compound  symmetry  functional  result
Cu2IBr  P3m1, #156  r2SCAN+D4  volume of the conventional unit cell 97.08 Å³; number of formula units Z 1
Ge5STe4  C2/m  r²SCAN  cell volume V 502.6 Å³; number of formula units Z 2; volume per atom 25.13 Å³
CsHS2O7  P-1, #2  GGA-PBEsol  conventional cell volume 359.9 Å³; number of formula units Z 2
In2Al3P2As3  R3m, #160  GFN1-xTB (tight binding)  unit cell volume (hexagonal axes) 697.8 Å³; number of atoms in the cell 30; volume per atom 23.26 Å³
magnesium aluminum oxide MgAl2O4  C2/m, #12  r²SCAN  unit cell volume 346.9 Å³; number of atoms in the cell 28; volume per atom 12.39 Å³
Cr5Co  Cmmm  PET-OMat-S (machine-learned potential)  unit cell volume 137.5 Å³; number of atoms in the cell 12
calcium scandium silicide CaSc2Si2  P4/mbm, #127  r²SCAN  volume of the conventional unit cell 210.8 Å³; number of formula units Z 2; volume per atom 21.08 Å³
iron antimonide FeSb2  Pnnm, #58  PET-OMat-S (machine-learned potential)  unit-cell volume 122.6 Å³; number of formula units Z 2
Ta2B  I4/mcm  r²SCAN  unit cell volume 162.7 Å³; number of atoms in the cell 12; volume per atom 13.56 Å³
Li-Rh-Cd compound LiRhCd2  Fm-3m, #225  r²SCAN  unit-cell volume (16 atoms) 264.5 Å³
low cristobalite (SiO2)  -  SevenNet-l3i5 (machine-learned potential)  volume of the unit cell 185.0 Å³; number of atoms in the cell 12
CoPd2NiGe4  Pm  MACE-MPA-0 (machine-learned potential)  unit cell volume (8 atoms) 119.8 Å³